- CdI2-type magnesium iodide (space group P-3m1): r2SCAN+rVV10 bulk modulus B 18 GPa
- AgZnNiF6 (space group C2/c), (10-2) surface, ending in F over 2 F, F, AgZnNi and 2 F, from the bulk band edges: r2SCAN+U surface ionization energy 7.31 eV
- SbO(AsO4) (space group C2/c), at 300 K: DFT (r2SCAN) κL 9.5 W m⁻¹ K⁻¹, lattice thermal conductivity without isotope scattering 9.5 W m⁻¹ K⁻¹, κ_lat (grain size 100 nm) 5.8 W m⁻¹ K⁻¹, phononic thermal diffusivity 4.4 mm²/s, CV 2.18 MJ/(m³ K), anharmonic phonon line width in % of frequency (heat-capacity-weighted average) 1.6
- B1 Mg1 Rh3 (space group Pm-3m): DFT (r2SCAN) bulk modulus B 195 GPa
- Br1 Cl6 K1 V1 (space group C2): r2SCAN+rVV10 average electron effective mass 17.00 m₀
- Na4SrSi2Te6 (space group C2): r2SCAN+rVV10 shifted to the HSE06 gap theoretical absorption onset relative to the band gap 0.35 eV, E_onset (direct absorption, α = 10/μm) 3.26 eV, optical absorption coefficient for vertical transitions at a wavelength of 589 nm 0.00 per μm, ideal solar conversion efficiency of a 0.5 micron thick PV cell without phonon-assisted absorption 4.7 %
- Au4 La5 Zn1 (space group P4/mmm): DFT (r2SCAN) unscreened Drude plasma energy 4.56 eV, minimum principal-axis bare plasma energy ħω_p,min 3.90 eV, lowest bulk plasmon energy 11.79 eV, Q_LSP (−ε′/ε″) at 633 nm 0.34, solar-weighted absorptance of an optically thick sample 37 %, daylight transmittance of a 10 nm film 30 %
- Bi2 Mg1 Te4 (space group R-3m): r2SCAN+rVV10 rms vibrational amplitude of bismuth along a single axis at T = 0 K 0.038 Å, rms vibrational amplitude of magnesium along a single axis at T = 0 K 0.067 Å, rms vibrational amplitude of tellurium along a single axis at T = 0 K 0.041 Å
- Ge1 O4 V1 (space group I-4): r2SCAN+U mean Ge Bader volume 8.3 Å^3, mean V Bader volume 8.6 Å^3, mean O Bader volume 19.4 Å^3
- C3H3BrN2S3 (space group P2_1/m), (001)-plane biaxial strain: -1.5%: HSEsol theoretical band-gap energy 2.17 eV
- Ca1 La1 Te2 (space group P4/mmm): r2SCAN+rVV10 wavelength of the dip in reflectivity 600 nm, R_min at the reflectivity dip 9 %
- BaSr2Ca10 (space group Fmmm): DFT (r2SCAN) (remark: metallic, and in good metals electrons carry most of the heat) B/G ratio 2.00, longitudinal speed of sound 3.59 km/s, S-wave velocity VS 1.97 km/s, mean sound velocity vm 2.19 km/s, Debye characteristic temperature 178 K, κ_min 0.31 W m⁻¹ K⁻¹